Calculated properties

According to r2SCAN meta-GGA, the (010) surface of Ga2GeO4 [Ama2] (ending in 2 Ga over 3 O, from the bulk band edges) has a surface ionization energy of 6.41 eV.

According to r2SCAN meta-GGA, a (11-20)-oriented surface of SnCd4S4Se [R3m, No. 160] (3.9 Å film) has a surface ionization energy of 6.05 eV.

At the r2SCAN meta-GGA level, a (101)-oriented surface of Ga2HgPo4 [I-42m, No. 121] (11.0 Å film) shows a surface ionization energy of 4.96 eV.

According to r2SCAN meta-GGA, a (011)-oriented surface of ScAgBaSe2S [Cmcm, No. 63] (terminated by Ag over SeS, from the bulk band edges) has a surface ionization energy of 5.02 eV.